Calculated properties

DFT-r2SCAN predicts that the Pt3In2-based alloy with site fractions of 4/12 Au on the Pt sublattice and 2/8 Zn on the In sublattice has a volume change on formation from the elements of -0.0632 %, a formation energy (E_form) of -0.449 eV/atom and a formation energy relative to competing phases of 0.033 eV/atom.
DFT-r2SCAN gives Fe3Sn a volume change on formation from the elements of -9.97 %, a formation energy (E_form) of 12.68 kJ/mol, a formation energy relative to competing phases of 12.8 kJ/mol, an elastic modulus of 139 GPa, a K of 118 GPa and a modulus of elasticity in shear of 53 GPa.
DFT-r2SCAN gives AgIn2 with Pb substituted for 3 of the 16 In atoms a volume change on formation from the elements of -3.18 %, a formation energy (E_form) of -0.0223 eV/atom and a formation energy relative to competing phases of 0.0174 eV/atom.
DFT-r2SCAN predicts that Ni2Ga with In substituted for 4 of the 8 Ga atoms (remark: it fails the test of stability) has a volume change on formation from the elements of -15.0 %, a formation energy (E_form) of -0.192 eV/atom and a formation energy relative to competing phases of 0.067 eV/atom.
DFT-r2SCAN predicts that stoichiometric AuZn3 has a volume change on formation from the elements of -0.617 %, a formation energy (E_form) of -69.2 kJ/mol, a formation energy relative to competing phases of -23.2 kJ/mol, an elastic modulus of 88.1 GPa, a K of 117 GPa and a modulus of elasticity in shear of 32 GPa.
DFT-r2SCAN predicts that stoichiometric Ni3Ga has a volume change on formation from the elements of -12.64 %, a formation energy (E_form) of -107.36 kJ/mol, a formation energy relative to competing phases of -15.00 kJ/mol, an elastic modulus of 237.500 GPa, a K of 203.1 GPa and a modulus of elasticity in shear of 91.0 GPa.
DFT-r2SCAN gives AuAl2 with Bi substituted for 1 of the 14 Al atoms (remark: it fails the test of stability) a volume change on formation from the elements of 7.87 %, a formation energy (E_form) of -0.392 eV/atom and a formation energy relative to competing phases of 0.061 eV/atom.
DFT-r2SCAN gives stoichiometric NiAl3 a volume change on formation from the elements of -1.68 %, a formation energy (E_form) of -159.6 kJ/mol and a formation energy relative to competing phases of -4.8 kJ/mol.
DFT-r2SCAN predicts that NiGa with Zn substituted for 3 of the 10 Ga atoms has a volume change on formation from the elements of -16.4 %, a formation energy (E_form) of -0.349 eV/atom and a formation energy relative to competing phases of 0.0068 eV/atom.
DFT-r2SCAN gives the Pt2In3-based alloy with site fractions of 2/8 Au on the Pt sublattice and 1/12 Sn on the In sublattice (remark: it fails the test of stability) a volume change on formation from the elements of -6.31 %, a formation energy (E_form) of -0.477 eV/atom and a formation energy relative to competing phases of 0.074 eV/atom.
DFT-r2SCAN predicts that CuGa2 with Ag on 1 of 7 Cu sites and Sb on 3 of 14 Ga sites (remark: it fails the test of stability) has a volume change on formation from the elements of -5.41 %, a formation energy (E_form) of 0.0223 eV/atom and a formation energy relative to competing phases of 0.15 eV/atom.
DFT-r2SCAN predicts that the Ni3Sn2-based alloy with site fractions of 1/12 Zn on the Ni sublattice and 2/8 Sb on the Sn sublattice has a volume change on formation from the elements of -15.5 %, a formation energy (E_form) of -0.232 eV/atom and a formation energy relative to competing phases of 0.031 eV/atom.
DFT-r2SCAN gives the CuAl-based alloy with site fractions of 1/10 Au on the Cu sublattice and 2/10 In on the Al sublattice a volume change on formation from the elements of -1.93 %, a formation energy (E_form) of -0.203 eV/atom and a formation energy relative to competing phases of 0.046 eV/atom.
DFT-r2SCAN predicts that CuAl with Zn substituted for 4 of the 10 Al atoms has a volume change on formation from the elements of 0.963 %, a formation energy (E_form) of -0.191 eV/atom and a formation energy relative to competing phases of 0.0091 eV/atom.
DFT-r2SCAN predicts that the NiSb-based alloy with site fractions of 2/10 Au on the Ni sublattice and 4/10 Al on the Sb sublattice (remark: it fails the test of stability) has a volume change on formation from the elements of -10.28 %, a formation energy (E_form) of -0.2884 eV/atom and a formation energy relative to competing phases of 0.0951 eV/atom.
DFT-r2SCAN gives Ag9In4 with Au substituted for 7 of the 36 Ag atoms a volume change on formation from the elements of -6.06 %, a formation energy (E_form) of -0.1016 eV/atom and a formation energy relative to competing phases of 0.031 eV/atom.
DFT-r2SCAN predicts that CoAl with Bi on 3 of 10 Al sites (remark: it fails the test of stability) has a volume change on formation from the elements of -17.57 %, a formation energy (E_form) of -0.0142 eV/atom and a formation energy relative to competing phases of 0.3648 eV/atom.
DFT-r2SCAN predicts that the Cu3Sn-based alloy with site fractions of 12/30 Au on the Cu sublattice and 1/10 Ga on the Sn sublattice (remark: it fails the test of stability) has a volume change on formation from the elements of -6.19 %, a formation energy (E_form) of -0.0324 eV/atom and a formation energy relative to competing phases of 0.0764 eV/atom.
DFT-r2SCAN gives the AuGa-based alloy with site fractions of 6/12 Zn on the Au sublattice and 2/12 In on the Ga sublattice (remark: it fails the test of stability) a volume change on formation from the elements of 0.28 %, a formation energy (E_form) of -0.0813 eV/atom and a formation energy relative to competing phases of 0.1020 eV/atom.
DFT-r2SCAN predicts that stoichiometric Pt3Sb2 has a volume change on formation from the elements of -11.52 %, a formation energy (E_form) of -183.15 kJ/mol, a formation energy relative to competing phases of -17.50 kJ/mol, an elastic modulus of 73.800 GPa, a K of 149.4 GPa and a modulus of elasticity in shear of 26.0 GPa.
DFT-r2SCAN predicts that stoichiometric PtAl has a volume change on formation from the elements of -7.00 %, a formation energy (E_form) of -214.24 kJ/mol, a formation energy relative to competing phases of -15.78 kJ/mol, an elastic modulus of 218.800 GPa, a K of 203.5 GPa and a modulus of elasticity in shear of 82.8 GPa.
DFT-r2SCAN predicts that Ni3Al4 with Pd on 2 of 24 Ni sites and Zn on 13 of 32 Al sites has a volume change on formation from the elements of -2.68 %, a formation energy (E_form) of -0.4969 eV/atom and a formation energy relative to competing phases of 0.0508 eV/atom.
DFT-r2SCAN gives the Ag3In-based alloy with site fractions of 2/15 Fe on the Ag sublattice and 1/5 Sb on the In sublattice (remark: it fails the test of stability) a volume change on formation from the elements of -6.14 %, a formation energy (E_form) of 0.0584 eV/atom and a formation energy relative to competing phases of 0.11 eV/atom.
DFT-r2SCAN predicts that Cu6Sn5 with Ag substituted for 1 of the 12 Cu atoms has a volume change on formation from the elements of -5.30 %, a formation energy (E_form) of -0.0290 eV/atom and a formation energy relative to competing phases of 0.019 eV/atom.
DFT-r2SCAN predicts that Ag3In with Bi substituted for 2 of the 5 In atoms has a volume change on formation from the elements of -6.58 %, a formation energy (E_form) of 0.0217 eV/atom and a formation energy relative to competing phases of 0.0490 eV/atom.
DFT-r2SCAN predicts that stoichiometric Cu9Al4 has a volume change on formation from the elements of -3.79 %, a formation energy (E_form) of -289 kJ/mol, a formation energy relative to competing phases of -25 kJ/mol, an elastic modulus of 204 GPa, a K of 147 GPa and a modulus of elasticity in shear of 80 GPa.
DFT-r2SCAN predicts that the NiSb3-based alloy with site fractions of 4/8 Zn on the Ni sublattice and 7/24 Pb on the Sb sublattice (remark: it fails the test of stability) has a volume change on formation from the elements of 1.16 %, a formation energy (E_form) of -0.000808 eV/atom and a formation energy relative to competing phases of 0.090 eV/atom.
DFT-r2SCAN gives NiSn with Au on 4 of 10 Ni sites a volume change on formation from the elements of -6.83 %, a formation energy (E_form) of -0.252 eV/atom and a formation energy relative to competing phases of -0.011 eV/atom.
DFT-r2SCAN predicts that Ag3Sn with Au substituted for 9 of the 18 Ag atoms has a volume change on formation from the elements of -5.22 %, a formation energy (E_form) of -0.0615 eV/atom and a formation energy relative to competing phases of 0.035 eV/atom.
DFT-r2SCAN gives CuSn with Pd substituted for 5 of the 10 Cu atoms a volume change on formation from the elements of -4.76 %, a formation energy (E_form) of -0.3140 eV/atom and a formation energy relative to competing phases of 0.0005 eV/atom.
DFT-r2SCAN predicts that PdSn3 with Al substituted for 7 of the 24 Sn atoms (remark: it fails the test of stability) has a volume change on formation from the elements of -2.46 %, a formation energy (E_form) of -0.340 eV/atom and a formation energy relative to competing phases of 0.10 eV/atom.
DFT-r2SCAN predicts that the Ni3Sn2-based alloy with site fractions of 6/12 Au on the Ni sublattice and 4/8 Zn on the Sn sublattice (remark: it fails the test of stability) has a volume change on formation from the elements of -3.15 %, a formation energy (E_form) of -0.164 eV/atom and a formation energy relative to competing phases of 0.066 eV/atom.